Compound; Symmetry; System; Method; Remark; Result
Be1 P16 Sr16 Zn7; No. 1; -; r2SCAN; -; "modulus of rigidity 28 GPa; Young's modulus E 68 GPa"
Ca2 La1 Mg9; No. 166; -; r2SCAN; metallic, and in good metals electrons carry most of the heat; "K/μ 1.55; longitudinal wave velocity 5.43 km/s; speed of sound (transverse waves) 3.19 km/s; Debye velocity 3.54 km/s; Debye characteristic temperature 350 K; minimum phonon thermal conductivity 0.73 W m-1 K-1"
Gd1 Rh3; No. 194; -; r2SCAN; -; mean atomic volume 17 Å3/atom
Ba1 O6 Ru2; No. 162; -; r2SCAN; -; net spin moment 0.0 μ_B/atom
Cd1 F6 Sn1; No. 148; electrons as charge carriers; r2SCAN with spin–orbit coupling; -; "Seebeck coefficient S at T = 300 K and doping concentration 1e+18 cm⁻³ -412 uV/K; Seebeck coefficient S at T = 300 K and doping concentration 1e+19 cm⁻³ -220 uV/K; Seebeck coefficient S at T = 300 K and doping concentration 1e+20 cm⁻³ -72 uV/K"
Ba3Sc2WO9; P-3m1; -; PET-OMat-S+D3(BJ) (machine-learned potential); without LO-TO splitting; highest-frequency Γ mode without LO–TO splitting 812 cm^-1
Al2 Ca1 Zn10; No. 69; -; r2SCAN; -; formation energy from the elements -0.1 eV per atom
La2YO3; P-3m1; -2.4% biaxial strain in the (0001) plane; HSE06; -; frequency of the lowest Γ-point optical mode (negative values denote imaginary frequencies) 101.5 cm^-1